Computed values

Within r2SCAN with HSE06 band edges, As on Si's site in gamma-Y2Si2O7 (P21/c) (in the growth that favours it most) is found to have an energy of defect formation with the Fermi level at the gap centre of 1.16 eV.

Au2 Ba1 (P6/mmm) was studied in r2SCAN + spin-orbit coupling (remark: The undoped crystal's own electrons and holes change the coefficient by 10 μV/K or more up to 10²¹ per cm³ at 300 K, up to 10²¹ at 600 K and up to 10²¹ at 900 K, and the second set's often at heavier doping and lower temperature too. Those values, of which some even have their sign reversed, hang on the overlap, and on giving electrons and holes the same relaxation time. r2SCAN can close a real gap. HSE06 gives these bands no gap), where its thermoelectric power of the undoped crystal parallel to the a axis at room temperature equals -6 uV/K, its thermoelectric power of the undoped crystal parallel to the a axis at 600 K equals -12 uV/K, its thermoelectric power of the undoped crystal parallel to the a axis at 900 K equals -16 uV/K, its intrinsic S_cc(300 K) equals -8 uV/K, its intrinsic S_cc(600 K) equals -15 uV/K and its intrinsic S_cc(900 K) equals -20 uV/K.

Within HSE06, the complex formed by a lanthanum atom occupying a zirconium lattice site and a hydrogen interstitial (La_Zr–H_i) in monoclinic ZrO2 (remark: the host may rearrange around La_Zr–H_i(+2); the host may rearrange around La_Zr(+1)) is found to have a pair binding energy ((La_Zr-H_i)^•• formed from La_Zr^• + H_i^•, > 0 is attractive) of 0.12 eV.

Ca2MnGaS5 (Cmc21) was studied in r2SCAN, where its Weiss temperature equals -77 K.

Cu1 La1 O3 (P2_1/c) was studied in HSE06, where its calculated lowest direct bandgap equals 2.70 eV and its calculated electronic band gap E_g with SOC included equals 2.67 eV.

Within PBEsol+DMFT, L21 TaFe2Ga is found to have a largest local d moment surviving at long times in the paramagnet of 0.106 Bohr magnetons, a maximum instantaneous local moment of a d shell of 1.654 Bohr magnetons and an effective mass enhancement of 1.392.

Within r2SCAN+U, Br8 Ca1 K1 Pu2 (P2/m) is found to have a n(K 3p) per atom summed over filled states of 6.0, an occupied K 3p band center relative to the Fermi level of -14.75 eV, a n(Pu 6d) per atom summed over filled states of 1.5, a n(Pu 5f) per atom summed over filled states of 5.6, an occupied Pu 5f band center relative to the Fermi level of -1.42 eV and a n(Br 4p) per atom summed over filled states of 5.5.

the Ge–Si1−xGex (x = 0.78125) heterointerface on Si0.3125Ge0.6875(001) was studied in HSE06 + spin-orbit coupling, where its CBO (Si0.21875Ge0.78125 relative to Ge) equals -0.006 eV, its VBO (Ge relative to Si0.21875Ge0.78125) equals 0.226 eV, its calculated bandgap of Ge equals 0.699 eV and its calculated bandgap of Si0.21875Ge0.78125 equals 0.920 eV.

Br6 Cs1 Li1 Pt1 (P312) was studied in r2SCAN+rVV10 shifted to the HSE06 gap, where its refractive index in the long-wavelength limit equals 1.99, its high-frequency relative permittivity equals 3.95, its refractive index at 589 nm equals 2.14, its long-wavelength Δn equals 0.046, its refractive-index anisotropy at 589 nm equals 0.086 and its Abbe value equals 6.2.

alpha-Li3N was studied in PBEsol (remark: doubtful), where its ε_∞ (isotropic average) equals 5.979 and its long-wavelength refractive index n_∞ averaged over polarisation directions equals 2.445. In the lab, it shows a refractive index of 2.12 (at 589 nm, only one index listed).

Within r2SCAN, a thin (11-20)-oriented layer of In1 Mg2 N1 (~8 Å thick, indexed on the ordered crystal's axes, outermost In replaced by Tl) is found to have a workfunction of 3.63 eV.

Within r2SCAN+rVV10 shifted to the HSE06 gap, Br8 Hg1 K3 Rb3 (R-3m) is found to have a photon energy hν at the 1 per micron onset of direct absorption of 3.85 eV, a calculated absorption onset relative to the band gap of 0.44 eV, a photon energy hν at the 10 per micron onset of direct absorption of 4.26 eV, a direct absorption coefficient at 589 nm of 0.00 per μm and an ideal solar cell efficiency for a 0.5 μm thick absorber with direct absorption only of 0.2 %.